Calculations on ScAgGaSn [Pmmm, no. 47] with r2SCAN meta-GGA yield an ω_p of 5.71 eV, an rms electron group velocity at E_F of 8.52 ×10⁵ m/s, a resistivity–mean free path product (ρλ) of 13.5 ×10⁻¹⁶ Ω m², a plasma frequency along the direction where it is lowest of 5.57 eV, a ħω_p (max) of 5.98 eV and a resistivity–mean free path product along the best axis of 11.5 ×10⁻¹⁶ Ω m².

With r2SCAN meta-GGA, we obtain for Zr4Zn [I4/m] an ω_p of 3.23 eV, an rms electron group velocity at E_F of 3.09 ×10⁵ m/s, a resistivity–mean free path product (ρλ) of 15.9 ×10⁻¹⁶ Ω m², a plasma frequency along the direction where it is lowest of 3.18 eV, a ħω_p (max) of 3.32 eV and a resistivity–mean free path product along the best axis of 14.3 ×10⁻¹⁶ Ω m².

Calculations on Mg3Rh2 [I4/mmm] with r2SCAN meta-GGA yield an ω_p of 5.64 eV, an rms electron group velocity at E_F of 7.36 ×10⁵ m/s, a resistivity–mean free path product (ρλ) of 11.7 ×10⁻¹⁶ Ω m², a plasma frequency along the direction where it is lowest of 5.59 eV, a ħω_p (max) of 5.75 eV and a resistivity–mean free path product along the best axis of 11.6 ×10⁻¹⁶ Ω m².

With r2SCAN meta-GGA, we obtain for Li2IrPtCd2In2 [P-4m2, no. 115] an ω_p of 6.54 eV, an rms electron group velocity at E_F of 9.19 ×10⁵ m/s, a resistivity–mean free path product (ρλ) of 11.0 ×10⁻¹⁶ Ω m², a plasma frequency along the direction where it is lowest of 6.42 eV, a ħω_p (max) of 6.60 eV and a resistivity–mean free path product along the best axis of 10.7 ×10⁻¹⁶ Ω m².

With r2SCAN meta-GGA, we obtain for EuRh(PO4)2 [C2/m, no. 12] an ω_p of 0.70 eV, an rms electron group velocity at E_F of 0.58 ×10⁵ m/s, a resistivity–mean free path product (ρλ) of 76.5 ×10⁻¹⁶ Ω m², a plasma frequency along the direction where it is lowest of 0.06 eV, a ħω_p (max) of 0.87 eV and a resistivity–mean free path product along the best axis of 44.0 ×10⁻¹⁶ Ω m².

With r2SCAN meta-GGA, we obtain for Ni2PtGe4 [R-3m] an ω_p of 6.25 eV, an rms electron group velocity at E_F of 8.60 ×10⁵ m/s, a resistivity–mean free path product (ρλ) of 11.1 ×10⁻¹⁶ Ω m², a plasma frequency along the direction where it is lowest of 4.71 eV, a ħω_p (max) of 6.89 eV and a resistivity–mean free path product along the best axis of 9.14 ×10⁻¹⁶ Ω m².

With r2SCAN meta-GGA, we obtain for Mg5Au [P-62m, no. 189] an ω_p of 5.64 eV, an rms electron group velocity at E_F of 9.58 ×10⁵ m/s, a resistivity–mean free path product (ρλ) of 15.6 ×10⁻¹⁶ Ω m², a plasma frequency along the direction where it is lowest of 5.16 eV, a ħω_p (max) of 6.49 eV and a resistivity–mean free path product along the best axis of 12.6 ×10⁻¹⁶ Ω m².

Calculations on FeNi2Al4 [R-3m, no. 166] with r2SCAN meta-GGA yield an ω_p of 3.14 eV, an rms electron group velocity at E_F of 4.52 ×10⁵ m/s, a resistivity–mean free path product (ρλ) of 23.2 ×10⁻¹⁶ Ω m², a plasma frequency along the direction where it is lowest of 2.32 eV, a ħω_p (max) of 3.48 eV and a resistivity–mean free path product along the best axis of 19.2 ×10⁻¹⁶ Ω m².

With r2SCAN meta-GGA, we obtain for La2Pt3In5 [Cmc21, no. 36] an ω_p of 2.98 eV, an rms electron group velocity at E_F of 3.70 ×10⁵ m/s, a resistivity–mean free path product (ρλ) of 22.6 ×10⁻¹⁶ Ω m², a plasma frequency along the direction where it is lowest of 1.97 eV, a ħω_p (max) of 4.18 eV and a resistivity–mean free path product along the best axis of 12.6 ×10⁻¹⁶ Ω m².

Calculations on HoPtAl [Pnma, no. 62] with r2SCAN meta-GGA yield an ω_p of 3.64 eV, an rms electron group velocity at E_F of 4.78 ×10⁵ m/s, a resistivity–mean free path product (ρλ) of 19.6 ×10⁻¹⁶ Ω m², a plasma frequency along the direction where it is lowest of 2.88 eV, a ħω_p (max) of 3.97 eV and a resistivity–mean free path product along the best axis of 16.7 ×10⁻¹⁶ Ω m².

With r2SCAN meta-GGA, we obtain for TiCrAlC [P-3m1] an ω_p of 2.60 eV, an rms electron group velocity at E_F of 2.85 ×10⁵ m/s, a resistivity–mean free path product (ρλ) of 22.4 ×10⁻¹⁶ Ω m², a plasma frequency along the direction where it is lowest of 1.23 eV, a ħω_p (max) of 3.06 eV and a resistivity–mean free path product along the best axis of 16.4 ×10⁻¹⁶ Ω m².

With r2SCAN meta-GGA, we obtain for BaPd2In2 [I4/mmm, no. 139] an ω_p of 4.50 eV, an rms electron group velocity at E_F of 6.87 ×10⁵ m/s, a resistivity–mean free path product (ρλ) of 17.5 ×10⁻¹⁶ Ω m², a plasma frequency along the direction where it is lowest of 3.99 eV, a ħω_p (max) of 4.74 eV and a resistivity–mean free path product along the best axis of 15.6 ×10⁻¹⁶ Ω m².